We ran r2SCAN on InCr2S4 [Fd-3m] and found that its electric field gradient (EFG) Vzz at indium nuclei is 0.00 ×10²¹ V/m², its electric field gradient (EFG) Vzz at chromium nuclei is -0.80 ×10²¹ V/m², its asymmetry parameter of the electric field gradient at Cr is 0.00, its magnitude of CQ(Cr) is 2.92 MHz, its maximum chromium nuclear quadrupole resonance (NQR) frequency is 1.46 MHz and its electric field gradient (EFG) Vzz at sulfur nuclei is 6.82 ×10²¹ V/m².

We ran r2SCAN on Mg5ZrAg6 [No. 71] and found that its electric field gradient (EFG) Vzz at zirconium nuclei is 2.88 ×10²¹ V/m², its asymmetry parameter of the electric field gradient at Zr is 0.90, its magnitude of CQ(Zr) is 12.3 MHz and its maximum zirconium nuclear quadrupole resonance (NQR) frequency is 3.30 MHz.